At the spin-polarised G0W0 from HSE06 level, rhombohedral Al$_{3}$CrO$_{6}$ in R3, #146 (start: HSE06) shows an onset of empty d states above E$_{C}$ in HSE06-based G0W0 of 0.00 eV.